{"compound": "lutetium gold oxide (LuAuO)", "space_group": "P4/nmm, No. 129", "method": "optB86b-vdW", "volume of the unit cell (6 atoms) [Å³]": 100.3}